DFT results

Compound; Space group; measured; Method; Mean electron effective mass [m_e]
BaAgScS3; P21/m; -; DFT-r2SCAN; 0.59
double perovskite Ca2ScSbO6; -; -; DFT-r2SCAN; 0.79
zinc-blende boron phosphide; F-43m; electron mass 0.67 m_e (zincblende, 300 K); DFT-PBEsol; 0.31
Ca2FeTa2O8; C2/c; -; r2SCAN+U; 4.30